DFT results

Crystal & Symmetry & System & Functional & Remark & Result \\
\hline
La₂Si₃O₉ & P6₃/m, hexagonal & - & r2SCAN0 & - & electronic permittivity 2.76; lowest optical vibration at Γ 72 cm⁻¹; highest vibration at Γ, with the longitudinal shift 1125 cm⁻¹ \\
AgHgSe & C2/m, monoclinic & - & r2SCAN+rVV10 shifted to the HSE06 gap & - & refractive index at 589 nm (along b) 3.26; refractive index at 589 nm (at 47° from c) 3.37; refractive index at 589 nm (at 34° from a) 5.73 \\
Dy2SnS5 & Pbam & at 600 K & r2SCAN & - & frequency below which heat is carried in 100 nm grains (50%) 64 cm-1; frequency below which heat is carried in 100 nm grains (90%) 181 cm-1 \\
ordered KIn₀.₅Ga₀.₅Br₂ & P2/m, monoclinic & - & r2SCAN+rVV10 & - & quadrupole coupling size (Ga) 0.506 MHz; highest NQR line (Ga) 0.254 MHz \\
alpha-AgVO₃ & C2/c, monoclinic & - & r2SCAN shifted to the HSE06 gap & - & refractive index at 589 nm (at 16° from c) 2.15; refractive index at 589 nm (along b) 2.33; refractive index at 589 nm (at 37° from a) 2.52 \\
Nb4FeBi2 & I4/mcm & - & r2SCAN & - & electrons per atom (filled shells, Bi 6p) 3.4; band centre from the Fermi level (filled shells, Bi 6p) -3.43 eV \\
Mo(110) on ZrN(001) (rock salt structure) & - & - & r2SCAN+rVV10 & - & work of separation 3.27 J/m²; work of adhesion (at most twice the metal's surface energy) 3.27 J/m²; contact angle 92 degrees; spacing 2.30 Å \\
Mg₂Ga₅ & I4/mmm, tetragonal & - & r2SCAN & - & states at the Fermi level per eV per atom of its element (Ga 4s) 0.044; states at the Fermi level per eV per atom of its element (Ga 4p) 0.25 \\
La₂(CN₂)₃ & C2/m, monoclinic & - & r2SCAN & - & shear modulus 30 GPa; Young's modulus 80 GPa \\
Sc₂FeAl₄Sn₂ & I4/mmm, tetragonal & - & PBEsol+SOC & - & density of states within about 0.2 eV of the Fermi level 0.335 states/eV per atom \\
NiSi₂ (111)/single-layer MoS₂ junction & - & - & r2SCAN+rVV10 with HSE06 band edges & this method failed a lab check: a barrier's change between two contacts, against spectra & electron barrier 0.531 eV; hole barrier 1.55 eV \\
LaIrGe₂ & Immm, orthorhombic & - & r2SCAN & - & states at the Fermi level 0.42 per eV per atom \\
NiPt5Ag2 & I4/mmm & - & r2SCAN & - & absorption of a small sphere in water (400 to 700 nm) 14 μm²/μm³; absorption of a small sphere in water (700 to 1350 nm) 2.9 μm²/μm³ \\
K₃ScSb₂Se₆ & C2/m, monoclinic & - & r2SCAN+rVV10 & - & electrons per atom (filled shells, K 3p) 6.0; band centre from the valence band top (filled shells, K 3p) -13.93 eV; electrons per atom (filled shells, Sc 3d) 1.6; electrons per atom (filled shells, Sb 5s) 1.9; band centre from the valence band top (filled shells, Sb 5s) -8.02 eV; electrons per atom (filled shells, Sb 5p) 2.3 \\
Ca₂Pd₂Si & Fdd2, orthorhombic & - & r2SCAN & - & quadrupole coupling size (Pd) 211 MHz; highest NQR line (Pd) 57.3 MHz; field gradient Vzz (Si) -1.85 ×10²¹ V/m²; field gradient's asymmetry (Si) 0.78 \\
RbEuS₂ & R3̄m, rhombohedral & - & r2SCAN & - & energy of formation -1.84 eV per atom \\
L12 MnNi₃ & Pm3̄m, cubic & +1.6% biaxial strain in the (001) plane, other dimensions held & MACE-MPA-0 (machine-learned potential) & - & lowest optical phonon at the zone centre (negative if imaginary) 180.0 cm⁻¹ \\
Mg₂Ru₂Sn & - & thin (100)-oriented layer, about 10 Å thick (on the ordered crystal's own axes), with Cd for the outermost Mg & LDA & - & net moment 0.00 μB per atom \\
Ba₂MnZrS₅ & Cmc2₁, orthorhombic & - & r2SCAN+rVV10 & - & field gradient Vzz (Mn) 5.91 ×10²¹ V/m²; field gradient's asymmetry (Mn) 0.39; quadrupole coupling size (Mn) 47.2 MHz; highest NQR line (Mn) 13.8 MHz; field gradient Vzz (Zr) -8.41 ×10²¹ V/m²; field gradient's asymmetry (Zr) 0.50 \\
Sc₂Mg₃Ag₂ & C2/m, monoclinic & - & r2SCAN & - & reflectance (450 nm) 49 %; reflectance (550 nm) 53 %; reflectance (633 nm) 59 %; reflectance (650 nm) 60 % \\
Ca13Rh2 & P-1 & (10-3) surface, ending in Ca13Rh2 over Ca13Rh2 & r2SCAN & - & outer atoms move out from slab middle (Rh) -0.23 Å \\
chalcopyrite In₀.₅Al₀.₅As & - & arsenic-on-indium antisite defect & DD-RSH-CAM & - & transition level above valence band (+2/+1) 0.49 eV; transition level below conduction band (+2/+1) 1.31 eV; transition level above valence band (+1/0) 0.89 eV; transition level below conduction band (+1/0) 0.90 eV \\
Ba₃MgNp₂O₉ & C2, monoclinic & - & r2SCAN+U & - & calculated least direct gap 1.64 eV; calculated band gap with spin-orbit coupling 1.42 eV \\
Rb₂MnF₈ & Pnma, orthorhombic & - & r2SCAN+rVV10 & - & shear modulus 11 GPa; Young's modulus 29 GPa \\